Simulation summary

compound & space group & functional & result \\
\hline
orthorhombic CuGaO2 (copper(I) gallium oxide) & #33 & r²SCAN+rVV10 & unit-cell volume (16 atoms) 187.0 Å³; volume per atom 11.69 Å³ \\
tetragonal GeMgN4Sc2 & #121 & r2SCAN meta-GGA & conventional cell volume 211.8 Å³; number of atoms in the cell 16; volume per atom 13.24 Å³ \\
trigonal Cd2SSe & #156 & r2SCAN meta-GGA & unit cell volume (4 atoms) 108.6 Å³ \\
monoclinic Ag6Ni3Sb2 & #12 & DFT (PBEsol) & unit cell volume (Z = 2) 350.7 Å³ \\
tetragonal Ta5V4 & #139 & PET-OMat-S (machine-learned potential) & unit cell volume 292.0 Å³; number of atoms in the cell 18; volume per atom 16.22 Å³ \\
orthorhombic Au3Pt5Ti & #44 & HSE06 hybrid DFT & conventional cell volume (Z = 2) 284.5 Å³ \\
rhombohedral GeSc2Te4 & #160 & DFT-LDA & unit cell volume (hexagonal axes) 571.8 Å³; number of formula units Z 3 \\
tetragonal Ge6MnNi4 & #121 & r2SCAN meta-GGA & cell volume (Z = 2) 329.7 Å³ \\
BaCu2Sb2 & P4/nmm & PET-MAD-S 1.6 (machine-learned potential) & unit cell volume 234.6 Å³; number of atoms in the cell 10 \\
rocksalt germanium(II) sulfide & - & DFT (PBE) & volume of the unit cell 159.5 Å³; number of atoms in the cell 8; volume per atom 19.93 Å³ \\
orthorhombic Al10Ba10InSb & #25 & DFT (PBEsol) & conventional cell volume (Z = 1) 682.5 Å³; volume per atom 31.02 Å³ \\
In2GaAsSb2 & P3m1 & DFT (PBE) & unit cell volume 192.2 Å³; number of atoms in the cell 6; volume per atom 32.04 Å³ \\